Simulation summary

crystal & space group & method & result \\
\hline
AuCu$_{2}$ & I4/mmm & EAM (force field) & volume of the unit cell (Z = 2) 80.70 Å³ \\
SSe$_{7}$Ta$_{2}$W$_{2}$ & Pm & PBE+D3(BJ) & unit cell volume 243.6 Å³; number of atoms in the cell 12; volume per atom 20.30 Å³ \\
Al$_{2}$Ga$_{3}$La$_{3}$O$_{12}$ & Ia-3d & DFT-r2SCAN & conventional cell volume (Z = 8) 1970 Å³; volume per atom 12.31 Å³ \\
HgLi$_{2}$Se$_{4}$Sn & I-42m & r²SCAN+rVV10 & volume of the unit cell (Z = 2) 411.8 Å³ \\
CCeMo$_{2}$Si$_{2}$ & P4/mmm & DFT-PBEsol & conventional cell volume (6 atoms) 92.68 Å³ \\
SmMgCu & P-62m & DFT-r2SCAN & conventional cell volume 198.7 Å³; number of atoms in the cell 9 \\
Cd2Ta2O7 & Fd-3m & DFT-PBEsol & cell volume V (88 atoms) 1123 Å³ \\
Mg$_{3}$Mn$_{2}$Mo$_{7}$N$_{14}$OZn$_{3}$ & P3m1 & DFT-r2SCAN & volume of the unit cell (Z = 1) 295.5 Å³ \\
AsNb$_{2}$P & Cm & DFT-r2SCAN & unit cell volume 401.7 Å³; number of formula units Z 6 \\
HfS$_{4}$Zr & P1 & PET-OMat-S+D3(BJ) (machine-learned potential) & cell volume 519.9 Å³; number of atoms in the cell 24 \\
SrZrSe3 & Pnma & PET-OMAD-S (machine-learned potential) & unit cell volume (20 atoms) 498.6 Å³; volume per atom 24.93 Å³ \\
Hf$_{2}$Ir$_{3}$NiSi$_{4}$ & P-4m2 & DFT-r2SCAN & unit cell volume 150.6 Å³; number of formula units Z 1 \\
AgGaS$_{2}$ & R-3m & DFT-PBEsol & cell volume V (hexagonal axes) 205.2 Å³; number of atoms in the cell 12 \\
AgCo & P6$_{3}$/mmc & DFT-r2SCAN & unit cell volume 57.54 Å³; number of atoms in the cell 4 \\
half-Heusler HfNiSn & - & DFT-PBE & volume of the conventional unit cell 228.7 Å³; number of formula units Z 4; volume per atom 19.06 Å³ \\
Al2SnSi2 & Pmma & DFT-r2SCAN & volume of the conventional unit cell (40 atoms) 828.8 Å³ \\